DFT results

With r2SCAN+rVV10, we obtain for Pb2AsI (space group R-3m) an onset of interband transitions of 0.47 eV, a fraction of incident sunlight absorbed by an opaque specimen of 51 %, a T_vis of a 10 nm film of 16 %, a hyperbolic spectral bandwidth Δ(ħω) of 0.00 eV and a mean ε2 over 800–2500 nm (interband only, no Drude term) of 4.2.

Calculations on Cu1 P2 Sr2 (space group C2/m) with r2SCAN yield an onset of interband transitions of 1.03 eV, a fraction of incident sunlight absorbed by an opaque specimen of 65 %, a T_vis of a 10 nm film of 37 %, a hyperbolic spectral bandwidth Δ(ħω) of 0.00 eV and a mean ε2 over 800–2500 nm (interband only, no Drude term) of 1.7.

Calculations on Mo3 S4 Te2 (space group P3m1) with r2SCAN+rVV10 yield an onset of interband transitions of 0.95 eV, a fraction of incident sunlight absorbed by an opaque specimen of 60 %, a T_vis of a 10 nm film of 32 %, a hyperbolic spectral bandwidth Δ(ħω) of 0.00 eV and a mean ε2 over 800–2500 nm (interband only, no Drude term) of 2.5.